Simulation summary

compound, symmetry, case, method, result
CuMoO₄-III, -, "Mo(3d) photoemission peak, reference: molybdenum, in space group 229", r²SCAN, core-electron binding energy (CEBE) measured from the VB top 230.23 eV; core-level shift (CLS) 2.33 eV; initial-state BE shift 1.17 eV; screening contribution to the core-level shift 1.15 eV
Sc2Se3, Fddd, "Sc 2p core level, reference: scandium, in space group 194", r²SCAN, core-electron binding energy (CEBE) measured from the VB top 399.69 eV; core-level shift (CLS) 1.39 eV; initial-state BE shift 0.33 eV; screening contribution to the core-level shift 1.06 eV
Li₂TaNbO₆, "R3, No. 146", Nb(3d5/2) photoemission peak, HSE06, core-electron binding energy (CEBE) measured from the VB top 202.84 eV
SrRu₂O₆, "P-31m, No. 162", "Sr(3d) photoemission peak, reference: strontium, in space group 225", r²SCAN, core-electron binding energy (CEBE) measured from the VB top 131.72 eV; core-level shift (CLS) -2.48 eV; initial-state BE shift -3.97 eV; screening contribution to the core-level shift 1.49 eV
columbite-type SnO₂, -, "Sn(3d) photoemission peak, reference: white tin, in space group 141", r²SCAN, core-electron binding energy (CEBE) measured from the VB top 484.31 eV; core-level shift (CLS) -0.59 eV; initial-state BE shift -2.40 eV; screening contribution to the core-level shift 1.82 eV
Pb4ZrTi3O12, I4mm, "Ti 2p core level, reference: titanium, in space group 194", r²SCAN, core-electron binding energy (CEBE) measured from the VB top 455.61 eV; core-level shift (CLS) 1.81 eV; initial-state BE shift 0.06 eV; screening contribution to the core-level shift 1.76 eV
MgVO₃, "Cmcm, No. 63", V(2p3/2) photoemission peak, r2SCAN+U, core-electron binding energy (CEBE) measured from the VB top 517.14 eV
Ba₄Zr₃TiO₁₂, "I4mm, No. 107", Zr(3d5/2) photoemission peak, HSE06, core-electron binding energy (CEBE) measured from the VB top 177.69 eV